DFT results

According to r²SCAN, tetragonal MnNiAl2 (space group P4/mmm) has a crystallographic density Dx of 5.48 g/cm^3, a decomposition energy ΔEd (compound minus competing phases) of 9 meV atom⁻¹, an energy of cohesion of 4.26 eV atom⁻¹ and a Fermi-level density of states of 0.46 per eV per atom.

At the r²SCAN level, tetragonal CsIBr (space group I4/mmm) shows a crystallographic density Dx of 3.76 g/cm^3, a decomposition energy ΔEd (compound minus competing phases) of 6 meV atom⁻¹ and an energy of cohesion of 2.46 eV atom⁻¹.

Experiment gives PbI2 (P-3m1) a density of 6.2 g/cm³ (300 K) and a cohesive energy of 140.5 kcal/mol, or 2.031 eV per atom (298 K). At the r²SCAN+rVV10 level, PbI2 (space group Fd-3m) shows a crystallographic density Dx of 5.94 g/cm^3, a decomposition energy ΔEd (compound minus competing phases) of -729 meV atom⁻¹ and an energy of cohesion of 2.73 eV atom⁻¹.

At the r²SCAN level, rhombohedral La2Co7 shows a crystallographic density Dx of 8.25 g/cm^3, a decomposition energy ΔEd (compound minus competing phases) of 91 meV atom⁻¹, an energy of cohesion of 4.49 eV atom⁻¹ and a Fermi-level density of states of 0.90 per eV per atom.

According to r²SCAN+U, LiMgNiF6 (space group Cmm2) has a crystallographic density Dx of 3.57 g/cm^3.

According to r²SCAN, orthorhombic LiEu2CuSb2 (space group Pmmn) has a crystallographic density Dx of 6.72 g/cm^3, a decomposition energy ΔEd (compound minus competing phases) of 22 meV atom⁻¹, an energy of cohesion of 3.44 eV atom⁻¹ and a Fermi-level density of states of 0.14 per eV per atom.

At the GGA-PBE level, monoclinic Rb3WN3 (space group C2/m) shows a crystallographic density Dx of 4.87 g/cm^3, a decomposition energy ΔEd (compound minus competing phases) of 57 meV atom⁻¹ and an energy of cohesion of 4.11 eV atom⁻¹.

According to r²SCAN, hexagonal CsNb3Se6 (space group P6322) has a crystallographic density Dx of 4.93 g/cm^3, an energy of cohesion of 4.70 eV atom⁻¹ and a Fermi-level density of states of 0.67 per eV per atom.

At the r²SCAN level, Na2ZnCo2O5 (space group C2/m) shows a crystallographic density Dx of 5.47 g/cm^3, a decomposition energy ΔEd (compound minus competing phases) of 35 meV atom⁻¹ and an energy of cohesion of 4.29 eV atom⁻¹.

According to r²SCAN, LuHf2TaO8 (space group P1) has a crystallographic density Dx of 10.00 g/cm^3, a decomposition energy ΔEd (compound minus competing phases) of 30 meV atom⁻¹ and an energy of cohesion of 7.61 eV atom⁻¹.

According to r²SCAN, barium monoferrite (BaFe2S4) has a crystallographic density Dx of 3.90 g/cm^3, a decomposition energy ΔEd (compound minus competing phases) of 9 meV atom⁻¹ and an energy of cohesion of 4.48 eV atom⁻¹.

According to r²SCAN, monoclinic CaLa2ZrO6 (space group P21/c) has a crystallographic density Dx of 5.75 g/cm^3, a decomposition energy ΔEd (compound minus competing phases) of -1 meV atom⁻¹ and an energy of cohesion of 6.92 eV atom⁻¹.

In experiments on Cs2TiCl6 (Fm-3m), the density is 3.28 g/cm³ (298 K). At the GGA-PBE level, vacancy-ordered double perovskite Cs2TiCl6 shows a crystallographic density Dx of 2.94 g/cm^3, a decomposition energy ΔEd (compound minus competing phases) of -87 meV atom⁻¹ and an energy of cohesion of 3.60 eV atom⁻¹.

According to r²SCAN+rVV10, trigonal CoPdS2Br2 (space group P-3m1) has a crystallographic density Dx of 5.04 g/cm^3, a decomposition energy ΔEd (compound minus competing phases) of 69 meV atom⁻¹ and an energy of cohesion of 3.51 eV atom⁻¹.

At the r²SCAN+rVV10 level, orthorhombic BaAgScTe3 (space group Pnma) shows a crystallographic density Dx of 6.06 g/cm^3, a decomposition energy ΔEd (compound minus competing phases) of -17 meV atom⁻¹ and an energy of cohesion of 4.22 eV atom⁻¹.

At the r²SCAN+rVV10 level, rhombohedral CaPb2As2 (space group R-3m) shows a crystallographic density Dx of 7.06 g/cm^3, a decomposition energy ΔEd (compound minus competing phases) of -83 meV atom⁻¹, an energy of cohesion of 3.56 eV atom⁻¹ and a Fermi-level density of states of 0.02 per eV per atom.

At the r²SCAN level, orthorhombic CuNb3PS4 (space group Pmm2) shows a crystallographic density Dx of 5.19 g/cm^3, an energy of cohesion of 5.33 eV atom⁻¹ and a Fermi-level density of states of 0.362 per eV per atom.

According to GGA-PBE, monoclinic Rb2Ti2O5 (space group C2/m) has a crystallographic density Dx of 3.73 g/cm^3, a decomposition energy ΔEd (compound minus competing phases) of -22 meV atom⁻¹ and an energy of cohesion of 5.75 eV atom⁻¹.

At the r²SCAN+U level, triclinic K6Ni5Mn6O23 (space group P-1) shows a crystallographic density Dx of 4.03 g/cm^3.

At the r²SCAN level, orthorhombic Hf4Al12H (space group Cmmm) (no spin) shows a crystallographic density Dx of 6.34 g/cm^3, an energy of cohesion of 4.52 eV atom⁻¹ and a Fermi-level density of states of 0.27 per eV per atom.

According to r²SCAN, orthorhombic MnRh2 (space group Pnma) has a crystallographic density Dx of 10.53 g/cm^3, an energy of cohesion of 4.98 eV atom⁻¹ and a Fermi-level density of states of 0.982 per eV per atom.

According to r²SCAN, trigonal MgZn2N2 (space group P-3m1) has a crystallographic density Dx of 5.60 g/cm^3 and an energy of cohesion of 3.17 eV atom⁻¹.

According to r²SCAN, monoclinic Cs6Cu4O9 (space group Cm) has a crystallographic density Dx of 4.24 g/cm^3, a decomposition energy ΔEd (compound minus competing phases) of 82 meV atom⁻¹ and an energy of cohesion of 3.47 eV atom⁻¹.

At the r²SCAN level, monoclinic KAsSe2 (space group C2/c) shows a crystallographic density Dx of 3.50 g/cm^3, a decomposition energy ΔEd (compound minus competing phases) of 26 meV atom⁻¹ and an energy of cohesion of 2.89 eV atom⁻¹.